We ran PET-MAD, harmonic (on a structure that the potential relaxed and DFT didn't) on BiAgOBr2 [P4/nmm] and found that its ratio of the lowest phonon gap's upper edge to its lower (1 if there is no gap) by a learned potential is 1.56, its zero-point energy by a learned potential is 25.5 meV per atom, its vibrational entropy at 298 K by a learned potential is 217.5 J/(mol K) and its harmonic heat capacity at 298 K by a learned potential is 118.0 J/(mol K).
When CsCl-type AgSc is calculated with DFT (PBEsol), the mean linear thermal expansion coefficient at 300 K is 13.29 10⁻⁶/K, the mean Grüneisen parameter at 300 K is 1.748, the heat capacity at constant pressure at 300 K is 50.36 J/(mol K) and the entropy at 298.15 K is 83.94 J/(mol K).
We ran PBEsol, quasi-harmonic to first order, at constant pressure, with the electrons' part, if any on Sn2Ba [P-3m1] and found that its heat capacity at constant pressure at 300 K by PBEsol is 75.0 J/(mol K).
We ran r2SCAN, harmonic, at constant volume on SrF2 [P-62m] and found that its harmonic heat capacity at 298 K by r2SCAN is 67.8 J/(mol K). Experiment gives SrF2 (Fm-3m) a heat capacity of 69.9 J/(mol K) (polycrystal, cast).
When PbInSrH [P3m1] (element: Sr) is calculated with PBEsol, harmonic, the ratio of the lowest phonon gap's upper edge to its lower (1 if there is no gap) by PBEsol is 1.24, the zero-point energy by PBEsol is 44.9 meV per atom, the vibrational entropy at 298 K by PBEsol is 157.2 J/(mol K), the mean frequency of Sr's vibrations by PBEsol is 83 cm⁻¹, the mean force constant of Sr by PBEsol is 40 N/m and the root-mean-square displacement of Sr along one axis at 0 K by PBEsol is 0.0529 Å.
When ScNbSnB2 [P3m1] is calculated with PBEsol, harmonic, the ratio of the lowest phonon gap's upper edge to its lower (1 if there is no gap) by PBEsol is 1.51, the zero-point energy by PBEsol is 66.4 meV per atom and the vibrational entropy at 298 K by PBEsol is 100.5 J/(mol K).
When TlInS2-II [R-3m] is calculated with DFT (PBEsol), the entropy at 298.15 K is 163.96 J/(mol K).
When CdCsP [P-6m2] is calculated with r2SCAN, harmonic, at constant volume, the harmonic heat capacity at 298 K by r2SCAN is 71.7 J/(mol K).
We ran a learned potential, harmonic, at constant volume, on a structure that the potential relaxed and DFT didn't on Pb2Cd2Ba [I4/mmm] (element: Ba) and found that its harmonic heat capacity at 298 K by a learned potential is 123.0 J/(mol K).
We ran r2SCAN, harmonic on RuRhSb2 [Pmc21] (element: Sb) and found that its ratio of the lowest phonon gap's upper edge to its lower (1 if there is no gap) by r2SCAN is 1, its zero-point energy by r2SCAN is 29.0 meV per atom, its vibrational entropy at 298 K by r2SCAN is 136.8 J/(mol K), its mean frequency of Sb's vibrations by r2SCAN is 153 cm⁻¹, its mean force constant of Sb by r2SCAN is 185 N/m and its root-mean-square displacement of Sb along one axis at 0 K by r2SCAN is 0.0323 Å.
We ran PBEsol, harmonic on MnCoCa2O6 [R-3] and found that its ratio of the lowest phonon gap's upper edge to its lower (1 if there is no gap) by PBEsol is 1.05, its zero-point energy by PBEsol is 61.7 meV per atom and its vibrational entropy at 298 K by PBEsol is 198 J/(mol K).
We ran DFT (PBEsol) on B2 MgAu [Pm-3m] and found that its mean linear thermal expansion coefficient at 300 K is 19.09 10⁻⁶/K, its mean Grüneisen parameter at 300 K is 2.346, its heat capacity at constant pressure at 300 K is 49.50 J/(mol K) and its entropy at 298.15 K is 80.42 J/(mol K). Experimentally, MgAu (Pm-3m) has a heat capacity of 49.8 J/(mol K) (290 to 373 K, mean over 17-100 C).